With r2SCAN, we obtain for orthorhombic Mo4C3 [#65] a volume of the conventional unit cell (14 atoms) of 156.2 Å³.
Calculations on CsKS [Pnma] with PBEsol yield a unit cell volume of 404.0 Å³, a number of atoms in the cell of 12 and a volume per atom of 33.67 Å³.
Calculations on tetragonal Ta4Ru3Al [#123] with r²SCAN+D3(BJ)-ATM yield a unit-cell volume of 128.0 Å³ and a number of formula units Z of 1.
With r²SCAN+U, we obtain for melilite-type Ba2CoGe2O7 a conventional cell volume of 392.4 Å³ and a number of atoms in the cell of 24.
With r²SCAN+rVV10, we obtain for trigonal palladium thiophosphate [#164] a volume of the conventional unit cell of 297.1 Å³ and a number of formula units Z of 1.
With HSE06, we obtain for Ti2GeC MAX phase [P63/mmc] a volume of the conventional unit cell of 104.8 Å³, a number of formula units Z of 2 and a volume per atom of 13.10 Å³.
With PET-OMat-S (machine-learned potential), we obtain for tetragonal nickel selenide [#131] a unit-cell volume of 75.14 Å³ and a number of formula units Z of 2.
Calculations on monoclinic Cs4H4S2TeSe [#8] with PET-MAD-S 1.6 (machine-learned potential) yield a unit cell volume of 810.0 Å³ and a number of formula units Z of 2.
With PBEsol, we obtain for rhombohedral Sn2Cd3S2Te3 [#166] a cell volume V (hexagonal axes, Z = 3) of 763.5 Å³.
With mBEEF, we obtain for tetragonal NbTa2Fe3 [#123] a cell volume V (6 atoms) of 84.51 Å³ and a volume per atom of 14.08 Å³.
With PBE, we obtain for GeHfO4 [Cmmm] a cell volume V of 135.2 Å³ and a number of formula units Z of 2.
Calculations on cubic spinel zinc thioaluminate with HSE06 yield a conventional cell volume of 1007 Å³ and a number of atoms in the cell of 56.
With r2SCAN, we obtain for trigonal Cs2ScLuS4 [#164] a unit cell volume of 214.6 Å³, a number of atoms in the cell of 8 and a volume per atom of 26.83 Å³.
Calculations on TiNi5 [Cmmm] with HSE06 yield a unit-cell volume (Z = 2) of 132.7 Å³.
Calculations on cubic Ti4Ni2O [#227] with r2SCAN yield a unit cell volume (112 atoms) of 1437 Å³.
With MACE-MPA-0 (machine-learned potential), we obtain for monoclinic MgCd2S2Se [#8] a unit cell volume of 318.4 Å³ and a number of formula units Z of 2.
With LDA, we obtain for rhombohedral antimony arsenide [#160] a unit cell volume (hexagonal axes, 6 atoms) of 146.8 Å³.
Calculations on TlSb2I3 [C2/m] with r²SCAN+rVV10 yield a unit cell volume of 932.9 Å³, a number of atoms in the cell of 24 and a volume per atom of 38.87 Å³.
With r2SCAN, we obtain for triclinic Ge2SnSi2C3 [#1] a unit cell volume of 232.1 Å³ and a number of atoms in the cell of 16.
With r²SCAN+rVV10, we obtain for RbMgCl3 [Pm-3m] a unit-cell volume of 122.9 Å³ and a number of formula units Z of 1.
Calculations on tetragonal Sc2Rh4CdAl [#123] with rev-vdW-DF2 yield a unit-cell volume of 125.9 Å³ and a number of atoms in the cell of 8.
Calculations on rhombohedral LaBiFe2O6 [#146] with PBE yield a unit-cell volume (hexagonal axes) of 377.4 Å³ and a number of formula units Z of 3.
With r2SCAN, we obtain for berdesinskiite (TiV2O5) a unit cell volume of 332.2 Å³ and a number of atoms in the cell of 32.
Calculations on trigonal SnSSe [#164] with LDA yield a unit cell volume of 138.1 Å³ and a number of formula units Z of 2.
With GFN1-xTB (tight binding), we obtain for tetragonal BeAg2Br4 [#121] a unit-cell volume of 434.9 Å³ and a number of atoms in the cell of 14.
Calculations on MgHg2Zn2Te5 [R3m] with PET-OMAD-S (machine-learned potential) yield a cell volume (hexagonal axes, 60 atoms) of 1900 Å³.
Calculations on Nb5Mn [P4/mmm] with PBEsol yield a cell volume V of 97.75 Å³ and a number of formula units Z of 1.
With r2SCAN, we obtain for hexagonal TiCu5 [#189] a volume of the unit cell of 73.26 Å³ and a number of atoms in the cell of 6.
With HSE06, we obtain for corundum-type rhodium(III) oxide a cell volume (hexagonal axes) of 312.3 Å³, a number of atoms in the cell of 30 and a volume per atom of 10.41 Å³.
With WC, we obtain for orthorhombic CdHgSTe [#25] a unit cell volume of 240.1 Å³ and a number of atoms in the cell of 8.
With MACE-MPA-0 (machine-learned potential), we obtain for tetragonal HfTiC2 [#123] a volume of the conventional unit cell (4 atoms) of 46.29 Å³ and a volume per atom of 11.57 Å³.
Calculations on orthorhombic CsNa2H2F [#71] with r²SCAN+D3(BJ) yield a volume of the conventional unit cell (12 atoms) of 217.5 Å³.